Simulation summary

1. CuAu-ordered Ga2SbAs [P-4m2]: HSE06 + spin-orbit coupling undoped Seebeck coefficient (300 K) -529 μV/K, undoped Seebeck coefficient (600 K) -281 μV/K, undoped Seebeck coefficient (900 K) -193 μV/K
2. CaLaV2O6 [Pm]: r2SCAN+U mean electron mass 1.60 electron masses
3. ZnInGaO4 [R3m], substitutional Fe impurity at the Ga site: r2SCAN with HSE06 band edges unpaired electrons (charge +1) 4, unpaired electrons (charge 0) 5
4. In6IrSe2S [P1]: r2SCAN+rVV10 resistivity times mean free path along worst axis 123 ×10⁻¹⁶ Ω m²
5. LaCoN3 [P-1], (100) facet, 16.2 Å film: HISS+SOC computed band gap 1.97 eV
6. SrSb2O6 [C2/m]: DFT-PBEsol bulk modulus 87 GPa
7. FeIrO4 [I4_1md], neutral O monovacancy, O-rich: DFT (r2SCAN) defect formation energy 2.48 eV
8. Sc2Se3 [Fddd]: DFT (r2SCAN) compliances at 0 K (S11) 13.9 1/TPa, compliances at 0 K (S22) 10.5 1/TPa, compliances at 0 K (S33) 10.7 1/TPa, compliances at 0 K (S12) -2.84 1/TPa, compliances at 0 K (S13) -3.69 1/TPa, compliances at 0 K (S23) -1.11 1/TPa
9. Ta3S2(010)/Cu(100) interface, fit 4: r2SCAN+rVV10 work of separation 1.08 J/m², shortest distance across 2.24 Å, contact potential 0.372 eV
10. WO3 [Pbcm]: DFT (r2SCAN) gap slope with pressure -17.2 meV/GPa, computed gap slope with log volume 2.67 eV, computed least direct gap slope with log volume 2.63 eV, hydrostatic bulk modulus 155 GPa [measured: WO3 (P21/c): bulk modulus = 27 GPa]
11. SrTl2O2 [R-3m], ultrathin sheet, 1 layer: rVV10 surface ionization energy 5.21 eV
12. ScAuGa [Pnma]: PET-MAD-S 1.6 (machine-learned potential) energy of formation -0.81 eV per atom